Computed values

tetragonal Cu₂ZnPbS₄ (I-42m, #121) was studied in GGA-PBEsol, where its lowest optical phonon at the zone centre (negative if imaginary) equals 68.20 cm⁻¹ and its lattice thermal conductivity along the c axis at 300 K equals 6.352 W/(m K).